[r²SCAN] Ag3(SO4)F (P-43m) (remark: without LO-TO splitting): maximum zone-center phonon frequency (no LO-TO splitting) = 1053 cm-1
[GGA-PBEsol] PdCuMg2 (P4/mmm) (remark: without LO-TO splitting): maximum zone-center phonon frequency (no LO-TO splitting) = 294 cm-1
[PET-OMat-S (machine-learned potential)] Lu4ZrAg5 (P4/mmm) (remark: without LO-TO splitting): maximum zone-center phonon frequency (no LO-TO splitting) = 136 cm-1
[GGA-PBEsol] ZrMo2SiC4 (P3m1), under biaxial strain of +1% in the (10-10) plane (remark: without LO-TO splitting): maximum zone-center phonon frequency (no LO-TO splitting) = 738 cm-1